Simulation summary

Formula; Space group; Theory; Remark; Result
Al3 B1 P4; #186; r2SCAN meta-GGA; -; net moment 0.00 μB per formula unit
Co2 In3 La7; #65; r2SCAN meta-GGA; -; net moment 0.00 μB per formula unit
Pt1 Se8 Sn1 V2; #156; r2SCAN meta-GGA; another spin order may be lower; magnetic moment 2.31 μB per formula unit
TaW; Cmmm; r2SCAN meta-GGA; -; net moment 0.00 μB/formula unit
CsRb2I2; P-3m1; rev-vdW-DF2; -; magnetic moment per formula unit 0.00 μB
B1 Co2 Fe2 La1; #35; r2SCAN meta-GGA; -; total spin moment 0.00 μB/formula unit
F16 Mo4 Se1; #2; r2SCAN+U+rVV10; -; magnetic moment 0.00 μB per formula unit
stannous tungstate; #152; DFT (PBE); -; net moment 0.00 μB per formula unit